Computed values

DFT-PBE gives KCeNi₂Sb₂ (No. 164) a unit-cell volume (6 atoms) of 154.6 Å³. r²SCAN+rVV10 gives Hf₈Tl₃Pb₃B₄Bi₂ (No. 187) a unit-cell volume of 432.2 Å³ and a number of formula units Z of 1. MS-B86bl predicts that AlY₂Sc (No. 123) has a cell volume V of 107.6 Å³ and a number of atoms in the cell of 4. DFT-r2SCAN predicts that ZrVNiB₆ (No. 51) has a conventional cell volume (Z = 2) of 153.0 Å³ and a volume per atom of 8.500 Å³.